{"compound": "Br1 Cl1 Ge1", "space_group": "Pmn21", "method": "rev-vdW-DF2", "total spin moment per formula unit [μB]": 0.00}
{"compound": "Co2 La1 Zn1", "space_group": "R3m", "method": "r²SCAN", "total spin moment per formula unit [μB]": 2.9}
{"compound": "Ni6OF11", "space_group": "Amm2", "method": "PBE+U", "remark": "other calculations of this phase find no net moment", "total spin moment per formula unit [μB]": 1.01}
{"compound": "Ca1 Ge1 N2", "space_group": "Pna21", "method": "r²SCAN", "total spin moment per formula unit [μB]": 0.00}
{"compound": "N2 O3 Ti4", "space_group": "P4/mmm", "method": "r²SCAN", "total spin moment per formula unit [μB]": 0.00}
{"compound": "U2Ta", "space_group": "P6/mmm", "method": "r²SCAN", "total spin moment per formula unit [μB]": 0.00}
{"compound": "Ca3 Pt1", "space_group": "P6322", "method": "r²SCAN", "total spin moment per formula unit [μB]": 0.00}
{"compound": "KAu4Sn2", "space_group": "I4/mcm", "method": "GGA-PBE", "total spin moment per formula unit [μB]": 0.00}
{"compound": "Mn1 N2 Ta1", "space_group": "R-3m", "method": "r²SCAN", "total spin moment per formula unit [μB]": 4.09}
{"compound": "Ba1 Br6 Cr1 Rb2", "space_group": "P-1", "method": "r2SCAN+rVV10", "total spin moment per formula unit [μB]": 0.00}
{"compound": "Cd1 Se4 Th1 Tl2", "space_group": "P2/m", "method": "r²SCAN", "total spin moment per formula unit [μB]": 0.00}
{"compound": "Bi4 K1 O12 Rb3", "space_group": "P4/mmm", "method": "r²SCAN", "total spin moment per formula unit [μB]": 0.00}
{"compound": "L12 Mn3Ge", "method": "r2SCAN+SOC", "remark": "other calculations of this phase find no net moment", "total spin moment per formula unit [μB]": 9.40}
{"compound": "Au1 Bi1 Nb6", "space_group": "Cmcm", "method": "r²SCAN", "total spin moment per formula unit [μB]": 0.00}
{"compound": "Ag1 O2 Y1", "space_group": "P63/mmc", "method": "r²SCAN", "total spin moment per formula unit [μB]": 0.00}
{"compound": "Hf2 Li4 S6 Ti1", "space_group": "P21/m", "method": "r²SCAN", "remark": "the magnetic order is undecided", "total spin moment per formula unit [μB]": 1.16}
{"compound": "infinite-layer PrNiO2", "method": "optPBE-vdW", "remark": "another spin order may be lower", "total spin moment per formula unit [μB]": 1.92}
{"compound": "yttrium difluoride", "space_group": "I4/mmm", "method": "r²SCAN", "remark": "the magnetic order is undecided", "total spin moment per formula unit [μB]": 0.79}
{"compound": "HfVO4", "space_group": "P-4m2", "method": "r2SCAN0", "remark": "another spin order may be lower", "total spin moment per formula unit [μB]": 1.00}
{"compound": "As1 Bi1 In2", "space_group": "I-42d", "method": "r2SCAN+rVV10", "total spin moment per formula unit [μB]": 0.00}
{"compound": "Au1 Fe1 Pd3", "space_group": "Cmcm", "method": "HSE", "remark": "another spin order may be lower", "total spin moment per formula unit [μB]": 4.39}
{"compound": "TiCu2Si2", "space_group": "I4/mmm", "method": "r2SCAN+rVV10", "total spin moment per formula unit [μB]": 0.00}
{"compound": "Ba1 C2 Ni1 O6", "space_group": "R-3", "method": "r2SCAN+U", "total spin moment per formula unit [μB]": 0.00}
{"compound": "Ca1 Cu2 Na1 Sb2", "space_group": "P-3m1", "method": "r²SCAN", "total spin moment per formula unit [μB]": 0.00}